Simulation summary

## Ti3Ni4Bi4 (I-42m), calculated at 600 K
r2SCAN results
third-order force as a percentage of the second-order force for classical thermal displacements: 22
percentage of the inverse lifetime of heat-carrying phonons due to four-phonon collisions: 8
off-diagonal contribution to lattice thermal conductivity in percent: 3

## SrZr4(AsO4)6 (R-3), calculated at 300 K
r2SCAN results
third-order force as a percentage of the second-order force for classical thermal displacements: 14

## AgAsTeO6 (P-31c), at 600 K
r2SCAN results
third-order force as a percentage of the second-order force for classical thermal displacements: 17
percentage of the inverse lifetime of heat-carrying phonons due to four-phonon collisions: 19
off-diagonal contribution to lattice thermal conductivity in percent: 16

## Ba2Zn2SbAsF2 (P4mm), at 300 K
r2SCAN results
remark: These force constants put the top of the spectrum at 286 cm⁻¹, where frozen waves give 309, so the fit is doubtful
third-order force as a percentage of the second-order force for classical thermal displacements: 24
percentage of the inverse lifetime of heat-carrying phonons due to four-phonon collisions: 10
off-diagonal contribution to lattice thermal conductivity in percent: 5

## BaCrTeO6 (C2), at 600 K
r2SCAN results
third-order force as a percentage of the second-order force for classical thermal displacements: 20
percentage of the inverse lifetime of heat-carrying phonons due to four-phonon collisions: 11
off-diagonal contribution to lattice thermal conductivity in percent: 25

## CdAlAsSe (R3m), at 300 K
r²SCAN+rVV10 results
third-order force as a percentage of the second-order force for classical thermal displacements: 19
percentage of the inverse lifetime of heat-carrying phonons due to four-phonon collisions: 18
off-diagonal contribution to lattice thermal conductivity in percent: 0.00

## SrPdTeO6 (P312), calculated at 600 K
r2SCAN results
third-order force as a percentage of the second-order force for classical thermal displacements: 19
percentage of the inverse lifetime of heat-carrying phonons due to four-phonon collisions: 10
off-diagonal contribution to lattice thermal conductivity in percent: 6

## AgMnV2O7 (C2), calculated at 300 K
r²SCAN+U results
third-order force as a percentage of the second-order force for classical thermal displacements: 17
percentage of the inverse lifetime of heat-carrying phonons due to four-phonon collisions: 19
off-diagonal contribution to lattice thermal conductivity in percent: 42

## 2H-CuScO2 (P63/mmc), at 300 K
r2SCAN results
third-order force as a percentage of the second-order force for classical thermal displacements: 18
percentage of the inverse lifetime of heat-carrying phonons due to four-phonon collisions: 12
off-diagonal contribution to lattice thermal conductivity in percent: 1

## Na2MnCl4 (Pbam), at 300 K
r²SCAN+U results
third-order force as a percentage of the second-order force for classical thermal displacements: 27
percentage of the inverse lifetime of heat-carrying phonons due to four-phonon collisions: 16
off-diagonal contribution to lattice thermal conductivity in percent: 31

## magnesium sulfide (R3m), calculated at 300 K
r2SCAN results
third-order force as a percentage of the second-order force for classical thermal displacements: 20
percentage of the inverse lifetime of heat-carrying phonons due to four-phonon collisions: 13
off-diagonal contribution to lattice thermal conductivity in percent: 2

## spinel ZnCr2Se4, calculated at 600 K
r2SCAN results
third-order force as a percentage of the second-order force for classical thermal displacements: 24
percentage of the inverse lifetime of heat-carrying phonons due to four-phonon collisions: 10
off-diagonal contribution to lattice thermal conductivity in percent: 4

## YPaSe4 (C2/m), calculated at 600 K
r²SCAN+rVV10 results
third-order force as a percentage of the second-order force for classical thermal displacements: 27
percentage of the inverse lifetime of heat-carrying phonons due to four-phonon collisions: 17
off-diagonal contribution to lattice thermal conductivity in percent: 3

## K2Ag2GeS4 (Fddd), at 300 K
r2SCAN results
third-order force as a percentage of the second-order force for classical thermal displacements: 23
percentage of the inverse lifetime of heat-carrying phonons due to four-phonon collisions: 25
off-diagonal contribution to lattice thermal conductivity in percent: 29

## Ti2GaN MAX phase, calculated at 300 K
r2SCAN results
third-order force as a percentage of the second-order force for classical thermal displacements: 13
percentage of the inverse lifetime of heat-carrying phonons due to four-phonon collisions: 5
off-diagonal contribution to lattice thermal conductivity in percent: 0.00

## Cd2TeSe (P-4m2), calculated at 300 K
r²SCAN+rVV10 results
third-order force as a percentage of the second-order force for classical thermal displacements: 25
percentage of the inverse lifetime of heat-carrying phonons due to four-phonon collisions: 30
off-diagonal contribution to lattice thermal conductivity in percent: 2

## Sr2ScSbO6 (P21/c), at 600 K
r2SCAN results
third-order force as a percentage of the second-order force for classical thermal displacements: 19
percentage of the inverse lifetime of heat-carrying phonons due to four-phonon collisions: 21
off-diagonal contribution to lattice thermal conductivity in percent: 35

## SrGd2O4 (Fd-3m), at 300 K
r2SCAN results
third-order force as a percentage of the second-order force for classical thermal displacements: 16
percentage of the inverse lifetime of heat-carrying phonons due to four-phonon collisions: 4
off-diagonal contribution to lattice thermal conductivity in percent: 4

## Ru2SbAs3 (Pm), calculated at 300 K
r2SCAN results
third-order force as a percentage of the second-order force for classical thermal displacements: 13
percentage of the inverse lifetime of heat-carrying phonons due to four-phonon collisions: 5
off-diagonal contribution to lattice thermal conductivity in percent: 0.00

## Eu2H3Cl (P-3m1), at 300 K
r2SCAN results
third-order force as a percentage of the second-order force for classical thermal displacements: 20
percentage of the inverse lifetime of heat-carrying phonons due to four-phonon collisions: 17
off-diagonal contribution to lattice thermal conductivity in percent: 4

## Cu2PdO4 (P-1), calculated at 300 K
r2SCAN results
third-order force as a percentage of the second-order force for classical thermal displacements: 16
percentage of the inverse lifetime of heat-carrying phonons due to four-phonon collisions: 6
off-diagonal contribution to lattice thermal conductivity in percent: 1

## Al4VO7 (Cmcm), calculated at 600 K
r²SCAN+U results
third-order force as a percentage of the second-order force for classical thermal displacements: 20
percentage of the inverse lifetime of heat-carrying phonons due to four-phonon collisions: 11
off-diagonal contribution to lattice thermal conductivity in percent: 10

## Ca5Sb2Te2 (Cmce), calculated at 300 K
r²SCAN+rVV10 results
third-order force as a percentage of the second-order force for classical thermal displacements: 18
percentage of the inverse lifetime of heat-carrying phonons due to four-phonon collisions: 10
off-diagonal contribution to lattice thermal conductivity in percent: 17

## LiZrNiGa (F-43m), calculated at 300 K
r2SCAN results
third-order force as a percentage of the second-order force for classical thermal displacements: 12
percentage of the inverse lifetime of heat-carrying phonons due to four-phonon collisions: 17
off-diagonal contribution to lattice thermal conductivity in percent: 1

## SiPN3 (P21), at 300 K
r2SCAN results
third-order force as a percentage of the second-order force for classical thermal displacements: 11
percentage of the inverse lifetime of heat-carrying phonons due to four-phonon collisions: 4
off-diagonal contribution to lattice thermal conductivity in percent: 0.00

## α-vanadium(V) oxide, calculated at 600 K
r²SCAN+rVV10 results
third-order force as a percentage of the second-order force for classical thermal displacements: 21
percentage of the inverse lifetime of heat-carrying phonons due to four-phonon collisions: 22
off-diagonal contribution to lattice thermal conductivity in percent: 17

## barium digermanate (Cmce), calculated at 600 K
r2SCAN results
third-order force as a percentage of the second-order force for classical thermal displacements: 20
percentage of the inverse lifetime of heat-carrying phonons due to four-phonon collisions: 9
off-diagonal contribution to lattice thermal conductivity in percent: 19

## LaFeN2 (P3121), calculated at 600 K
r2SCAN results
third-order force as a percentage of the second-order force for classical thermal displacements: 22
percentage of the inverse lifetime of heat-carrying phonons due to four-phonon collisions: 7
off-diagonal contribution to lattice thermal conductivity in percent: 9

## zirconium tetrafluoride (P21/c), calculated at 300 K
r2SCAN results
third-order force as a percentage of the second-order force for classical thermal displacements: 15
percentage of the inverse lifetime of heat-carrying phonons due to four-phonon collisions: 6
off-diagonal contribution to lattice thermal conductivity in percent: 13

## Y3AlO6 (Cmc21), calculated at 600 K
r2SCAN results
third-order force as a percentage of the second-order force for classical thermal displacements: 21
percentage of the inverse lifetime of heat-carrying phonons due to four-phonon collisions: 11
off-diagonal contribution to lattice thermal conductivity in percent: 23

## MgHgZn2S4 (I-42m), calculated at 300 K
r2SCAN results
third-order force as a percentage of the second-order force for classical thermal displacements: 23
percentage of the inverse lifetime of heat-carrying phonons due to four-phonon collisions: 23
off-diagonal contribution to lattice thermal conductivity in percent: 3

## palladium thiophosphate (P-3m1), calculated at 300 K
r²SCAN+rVV10 results
third-order force as a percentage of the second-order force for classical thermal displacements: 18
percentage of the inverse lifetime of heat-carrying phonons due to four-phonon collisions: 8
off-diagonal contribution to lattice thermal conductivity in percent: 3